ordered In0.4Al0.6As (#160) / GGA-PBEsol / unit cell volume (hexagonal axes, 30 atoms): 748.1 Å³
Pb3C2Ge (#6) / PET-OMat-S (machine-learned potential) / unit cell volume (Z = 2): 281.5 Å³ / volume per atom: 23.46 Å³
In3GaAs4 (P-43m) / PET-OMat-S (machine-learned potential) / unit cell volume: 225.1 Å³ / number of formula units Z: 1 / volume per atom: 28.14 Å³
CuInGa (#216) / r²SCAN / unit cell volume (12 atoms): 220.8 Å³
Ca5Pd2Ge (I4/mcm) / r²SCAN / unit cell volume (Z = 4): 847.7 Å³ / volume per atom: 26.49 Å³
Au6AgPd (#65) / GGA-PBEsol / unit cell volume (16 atoms): 265.4 Å³ / volume per atom: 16.59 Å³
Ge6SiO8 (#216) / r²SCAN+rVV10 / unit cell volume (60 atoms): 943.8 Å³
NSCl3 (#11) / rev-vdW-DF2 / unit cell volume (Z = 2): 246.8 Å³ / volume per atom: 24.68 Å³
Ba6Pt5Te11 (#12) / r²SCAN / unit cell volume: 3019 Å³ / number of formula units Z: 4
In3AlGa2P3As3 (#8) / GFN1-xTB (tight binding) / unit cell volume (Z = 2): 578.3 Å³
Ca2CuZn2Sb3 (#186) / HSE / unit cell volume: 405.1 Å³ / number of atoms in the cell: 16
zinc-blende GaAs (F-43m) / bond-order (force field) / unit cell volume (8 atoms): 181.7 Å³
Cu3In3Sn2 (P4mm) / PET-OMAD-S (machine-learned potential) / unit cell volume (8 atoms): 156.0 Å³ / volume per atom: 19.50 Å³
Na2SnCAsO7 (#11) / GGA-PBEsol / unit cell volume (24 atoms): 348.1 Å³ / volume per atom: 14.50 Å³
Rb2AgCuTe2 (P-6m2) / GGA-PBEsol / unit cell volume (6 atoms): 191.3 Å³
CuMnSeTe (#8) / GGA-PBEsol / unit cell volume: 149.8 Å³ / number of formula units Z: 2
BaI2 (Fd-3m) / r²SCAN / unit cell volume (Z = 16): 2989 Å³
Al2CTe (#122) / HSE / unit cell volume: 296.3 Å³ / number of atoms in the cell: 16
C2HgN2S2 (C2/m) / HSE06+D3 / unit cell volume: 289.3 Å³ / number of formula units Z: 2 / volume per atom: 20.66 Å³
CoAuZn6 (P4/mmm) / r²SCAN / unit cell volume (8 atoms): 110.5 Å³
rock-salt RbBr (Fm-3m) / r²SCAN+D4 / unit cell volume (Z = 4): 328.1 Å³
Ba2ScNbO6 (#123) / MACE-MPA-0 (machine-learned potential) / unit cell volume: 145.7 Å³ / number of formula units Z: 1 / volume per atom: 14.57 Å³
GeSi3O8 (#12) / r²SCAN / unit cell volume: 196.0 Å³ / number of formula units Z: 2
Ca2PtPd (#225) / GGA-PBEsol / unit cell volume (16 atoms): 326.4 Å³
PrFe4P6 (#15) / GGA-PBE / unit cell volume (44 atoms): 618.2 Å³
Cs5Cl4I (#123) / GGA-PBE / unit cell volume: 459.6 Å³ / number of formula units Z: 1
thortveitite-type indium digermanate (#12) / PET-OMat-S (machine-learned potential) / unit cell volume: 296.8 Å³ / number of formula units Z: 2
Sc5S2 (#15) / r²SCAN / unit cell volume (Z = 4): 567.6 Å³
Nb2Pd3 (Immm) / MACE-MPA-0 (machine-learned potential) / unit cell volume: 161.1 Å³ / number of atoms in the cell: 10
LaZn2GaGe (#44) / PBEsol+D3(BJ) / unit cell volume (Z = 2): 182.7 Å³ / volume per atom: 18.27 Å³
rock-salt PbSe (Fm-3m) / PET-OMAD-S (machine-learned potential) / unit cell volume (Z = 4): 227.5 Å³
La3Y3MgIn2Al3 (#44) / GGA-PBEsol / unit cell volume (24 atoms): 626.9 Å³ / volume per atom: 26.12 Å³